DFT results

| Crystal | Symmetry | Case | Functional | Remark | Result |
|---|---|---|---|---|---|
| LiCmTiO₄ | P4/nmm | - | r2SCAN | - | energy separation to the next valence band of the same spin 0.24 eV |
| Pt₂ZrAl intermetallic | P6₃/mmc | (101̄1) surface plane, top layer half a plane of Al, then Zr | r2SCAN | - | surface energy 2.12 J m⁻² |
| BiZn2O2(AsO4) | Pnma | - | r2SCAN+rVV10 | - | density 6.61 g/cm^3; energy above the lowest-energy combination of other phases 23 meV/atom; cohesive energy 4.15 eV atom⁻¹ |
| Pm-3m CsCl(110) on I4/mmm Sm2O2Te(103) | - | - | r2SCAN+rVV10 | - | ideal work of separation 0.409 J m⁻²; shortest nearest-neighbor distance across the interface 2.98 Å; interface dipole Δ -1.35 eV |
| Sr₂RuGa intermetallic | R3m | - | PBEsol | - | lowest Γ-point phonon frequency excluding acoustic modes (imaginary reported as negative) 73.94 cm-1 |
| CsHg₃Bi intermetallic | Cmcm | (100) surface plane | r2SCAN+rVV10 | - | workfunction 3.59 eV |
| Pt6CdSn | P4/mmm | 119Sn Mössbauer spectrum | r2SCAN | - | tin isomer shift referenced to SnO₂ or CaSnO₃ 1.43 mm/s; Mössbauer quadrupole splitting of tin -0.02 mm/s |
| theta-Al₂O₃ | - | [100], [010] shear strain component = +2.25% | WC | - | direction-averaged hole mass m_h (harmonic mean) 3.797 m_0; elastic strain energy 1.696 meV/atom; shear component of the stress tensor 2.558 GPa |
| alpha-quartz SiO₂ | P3₂21 | Si-site Ge complexed with Si-site Mg | HSE06 | the host may rearrange around Mg_Si(0) | binding energy E_b for (Ge(Si)–Mg(Si))⁰ from Ge(Si)⁰ + Mg(Si)⁰ (positive means attraction) 0.23 eV |
| FeRu₂In intermetallic | R3̄m | - | LDA | - | N(E) within ~0.4 eV of E_F 1.053 states/eV per atom; maximum site-projected spin moment 2.781 μ_B |
| AgNO3 | R3c | (11-20) surface, ending in O over O and O | r2SCAN | - | outward displacement of the outermost O atoms relative to the slab centre -0.29 Å |
| Zr9O10 | Pnma | - | r2SCAN | - | formation energy from the elements -2.96 eV atom⁻¹ |